First-principles data

compound & symmetry & method & remark & result \\
\hline
TiZrMn$_2$O$_6$ & R3, No. 146 & rigid-ion Morse (force field) & not the ground state & unit cell volume (hexagonal axes) 352.1 Å³; number of formula units Z 3 \\
Hf$_3$Mn$_3$YGe$_6$ & P6mm, No. 183 & PET-OMat-S (machine-learned potential) & - & unit cell volume 232.0 Å³; number of formula units Z 1; volume per atom 17.84 Å³ \\